First-principles data

- orthorhombic TaWMo2P4 [Fmm2]: PBEsol electronic DOS in a window of about ±0.2 eV centered on the Fermi energy 0.404 states/eV per atom, Hill shear modulus 142.4 GPa, E_VRH 355.8 GPa, ν (Hill average) 0.249, polycrystalline longitudinal sound velocity 6.609 km/s, polycrystalline transverse sound velocity 3.821 km/s
- monoclinic Ca3AlN3 [P2_1/c], interstitial nitrogen: r²SCAN with HSE06 band edges (remark: further charges may be stable) E(3+/+) - E_VBM 0.42 eV, E_CBM - E(3+/+) 3.22 eV, E(+/0) - E_VBM 1.06 eV, E_CBM - E(+/0) 2.58 eV, E(0/−) - E_VBM 1.36 eV, E_CBM - E(0/−) 2.28 eV